Simulation summary

r-BS (R$\bar{3}$m, No. 166), absolute temperature 600 K
functional: r2SCAN+rVV10
Λ$_{median}$ of heat-carrying phonons: 100 nm
median velocity of the phonons responsible for heat conduction: 5.4 km/s
thermal-conductivity-weighted median phonon lifetime: 16 ps

RbY$_3$F$_{10}$ (rubidium yttrium fluoride) (Fm$\bar{3}$m, No. 225), absolute temperature 600 K
functional: r²SCAN
Λ$_{median}$ of heat-carrying phonons: 18 nm
median velocity of the phonons responsible for heat conduction: 2.7 km/s
thermal-conductivity-weighted median phonon lifetime: 4.6 ps

Ca$_2$Ge$_7$O$_{16}$ (P$\bar{4}$b2, No. 117), absolute temperature 300 K
functional: r²SCAN
Λ$_{median}$ of heat-carrying phonons: 9.5 nm
median velocity of the phonons responsible for heat conduction: 2.2 km/s
thermal-conductivity-weighted median phonon lifetime: 4.5 ps

Ni$_2$FeTaO$_6$ (nickel iron tantalum oxide) (R3, No. 146), absolute temperature 600 K
functional: r2SCAN+U
Λ$_{median}$ of heat-carrying phonons: 32 nm
median velocity of the phonons responsible for heat conduction: 3.3 km/s
thermal-conductivity-weighted median phonon lifetime: 6.8 ps

Sr$_3$Ga$_2$Sb$_4$ (strontium gallium antimonide) (C2/c, No. 15), absolute temperature 600 K
functional: r2SCAN+rVV10
Λ$_{median}$ of heat-carrying phonons: 11 nm
median velocity of the phonons responsible for heat conduction: 1.8 km/s
thermal-conductivity-weighted median phonon lifetime: 5.8 ps

Ca$_3$Ce$_2$ZrN$_6$ (calcium cerium zirconium nitride) (C2/m, No. 12), absolute temperature 600 K
functional: r²SCAN
Λ$_{median}$ of heat-carrying phonons: 19 nm
median velocity of the phonons responsible for heat conduction: 3.8 km/s
thermal-conductivity-weighted median phonon lifetime: 4.4 ps

Sr$_2$ZnBiAs (strontium zinc bismuth arsenide) (Cmc2$_1$, No. 36), absolute temperature 300 K
functional: r2SCAN+rVV10
Λ$_{median}$ of heat-carrying phonons: 22 nm
median velocity of the phonons responsible for heat conduction: 1.8 km/s
thermal-conductivity-weighted median phonon lifetime: 11 ps

MoTe$_2$ (molybdenum telluride) (P$\bar{6}$m2, No. 187), absolute temperature 300 K
functional: r2SCAN+rVV10
Λ$_{median}$ of heat-carrying phonons: 89 nm
median velocity of the phonons responsible for heat conduction: 2.2 km/s
thermal-conductivity-weighted median phonon lifetime: 36 ps

PdSi$_4$P$_4$ (P1, No. 1), absolute temperature 300 K
functional: r²SCAN
Λ$_{median}$ of heat-carrying phonons: 140 nm
median velocity of the phonons responsible for heat conduction: 3.8 km/s
thermal-conductivity-weighted median phonon lifetime: 32 ps

Sr$_4$N$_2$Se (Cmcm, No. 63), absolute temperature 300 K
functional: r²SCAN
Λ$_{median}$ of heat-carrying phonons: 3.9 nm
median velocity of the phonons responsible for heat conduction: 2.2 km/s
thermal-conductivity-weighted median phonon lifetime: 2.3 ps

ErNbO4 (C2/c), at 600 K
functional: r²SCAN
Λ$_{median}$ of heat-carrying phonons: 7.6 nm
median velocity of the phonons responsible for heat conduction: 2.8 km/s
thermal-conductivity-weighted median phonon lifetime: 2.4 ps

ErBi2O4Br (P4/mmm), at 600 K
functional: r²SCAN
Λ$_{median}$ of heat-carrying phonons: 14 nm
median velocity of the phonons responsible for heat conduction: 2.1 km/s
thermal-conductivity-weighted median phonon lifetime: 6.4 ps

CaZrV2O8 (I-4m2), at 300 K
functional: r²SCAN
Λ$_{median}$ of heat-carrying phonons: 17 nm
median velocity of the phonons responsible for heat conduction: 3.5 km/s
thermal-conductivity-weighted median phonon lifetime: 3.6 ps

double perovskite Ba2MgWO6 (Fm-3m), at 300 K
functional: r²SCAN
Λ$_{median}$ of heat-carrying phonons: 38 nm
median velocity of the phonons responsible for heat conduction: 3.0 km/s
thermal-conductivity-weighted median phonon lifetime: 14 ps

NiMnSe$_2$ (nickel manganese selenide) (P$\bar{3}$m1, No. 164), absolute temperature 300 K
functional: r²SCAN
Λ$_{median}$ of heat-carrying phonons: 7.6 nm
median velocity of the phonons responsible for heat conduction: 2.3 km/s
thermal-conductivity-weighted median phonon lifetime: 3.5 ps

Na$_6$MnO$_4$ (sodium manganese oxide) (P6$_3$mc, No. 186), absolute temperature 300 K
functional: r2SCAN+U
Λ$_{median}$ of heat-carrying phonons: 19 nm
median velocity of the phonons responsible for heat conduction: 2.8 km/s
thermal-conductivity-weighted median phonon lifetime: 5.0 ps

GaSe2 (P1), at 300 K
functional: r2SCAN+rVV10
Λ$_{median}$ of heat-carrying phonons: 34 nm
median velocity of the phonons responsible for heat conduction: 1.9 km/s
thermal-conductivity-weighted median phonon lifetime: 16 ps

GaAlCr$_2$O$_6$ (gallium aluminum chromium oxide) (R3, No. 146), absolute temperature 600 K
functional: r2SCAN+U
Λ$_{median}$ of heat-carrying phonons: 34 nm
median velocity of the phonons responsible for heat conduction: 4.7 km/s
thermal-conductivity-weighted median phonon lifetime: 6.2 ps

BaSrGa$_4$O$_8$ (barium strontium gallium oxide) (Imm2, No. 44), absolute temperature 300 K
functional: r²SCAN
Λ$_{median}$ of heat-carrying phonons: 27 nm
median velocity of the phonons responsible for heat conduction: 2.6 km/s
thermal-conductivity-weighted median phonon lifetime: 8.9 ps

Sr$_2$PdIrO$_6$ (strontium palladium iridium oxide) (C2/m, No. 12), absolute temperature 600 K
functional: r²SCAN
Λ$_{median}$ of heat-carrying phonons: 17 nm
median velocity of the phonons responsible for heat conduction: 2.8 km/s
thermal-conductivity-weighted median phonon lifetime: 6.1 ps

hP12-WB$_2$, absolute temperature 300 K
functional: r²SCAN
Λ$_{median}$ of heat-carrying phonons: 230 nm
median velocity of the phonons responsible for heat conduction: 3.3 km/s
thermal-conductivity-weighted median phonon lifetime: 70 ps

SrGa$_2$SnO$_6$ (strontium gallium tin oxide) (R$\bar{3}$, No. 148), absolute temperature 600 K
functional: r²SCAN
Λ$_{median}$ of heat-carrying phonons: 18 nm
median velocity of the phonons responsible for heat conduction: 3.6 km/s
thermal-conductivity-weighted median phonon lifetime: 4.7 ps

CsFe2S3 (Cmcm), at 600 K
functional: r2SCAN+rVV10
Λ$_{median}$ of heat-carrying phonons: 6.2 nm
median velocity of the phonons responsible for heat conduction: 2.0 km/s
thermal-conductivity-weighted median phonon lifetime: 2.7 ps

MgTaMoO$_6$ (magnesium tantalum molybdenum oxide) (P4$_2$nm, No. 102), absolute temperature 300 K
functional: r2SCAN+U
Λ$_{median}$ of heat-carrying phonons: 11 nm
median velocity of the phonons responsible for heat conduction: 3.0 km/s
thermal-conductivity-weighted median phonon lifetime: 3.6 ps

TeSe5 (C2), at 600 K
functional: r2SCAN+rVV10
Λ$_{median}$ of heat-carrying phonons: 6.5 nm
median velocity of the phonons responsible for heat conduction: 1.7 km/s
thermal-conductivity-weighted median phonon lifetime: 3.7 ps

Ba$_2$HfO$_4$ (barium hafnium oxide) (I4/mmm, No. 139), absolute temperature 600 K
functional: r²SCAN
Λ$_{median}$ of heat-carrying phonons: 9.3 nm
median velocity of the phonons responsible for heat conduction: 2.7 km/s
thermal-conductivity-weighted median phonon lifetime: 3.1 ps

kesterite ZnAg2GeS4, at a temperature of 300 K
functional: r²SCAN
Λ$_{median}$ of heat-carrying phonons: 7.5 nm
median velocity of the phonons responsible for heat conduction: 1.5 km/s
thermal-conductivity-weighted median phonon lifetime: 5.5 ps

SnHPO3 (Cc), at 300 K
functional: r2SCAN+rVV10
Λ$_{median}$ of heat-carrying phonons: 27 nm
median velocity of the phonons responsible for heat conduction: 2.1 km/s
thermal-conductivity-weighted median phonon lifetime: 11 ps

NaScS2 (R-3m), at 300 K
functional: r²SCAN
Λ$_{median}$ of heat-carrying phonons: 13 nm
median velocity of the phonons responsible for heat conduction: 2.9 km/s
thermal-conductivity-weighted median phonon lifetime: 4.6 ps

orthorhombic-I HfO2 (Pbca), at 300 K
functional: r²SCAN
Λ$_{median}$ of heat-carrying phonons: 69 nm
median velocity of the phonons responsible for heat conduction: 3.0 km/s
thermal-conductivity-weighted median phonon lifetime: 20 ps

Ba$_2$InOsO$_6$ (barium indium osmium oxide) (Fm$\bar{3}$m, No. 225), absolute temperature 600 K
functional: r²SCAN
Λ$_{median}$ of heat-carrying phonons: 7.9 nm
median velocity of the phonons responsible for heat conduction: 2.9 km/s
thermal-conductivity-weighted median phonon lifetime: 3.5 ps

Hg$_2$Ge$_2$As$_3$P (C2, No. 5), absolute temperature 300 K
functional: r2SCAN+rVV10
Λ$_{median}$ of heat-carrying phonons: 20 nm
median velocity of the phonons responsible for heat conduction: 1.8 km/s
thermal-conductivity-weighted median phonon lifetime: 13 ps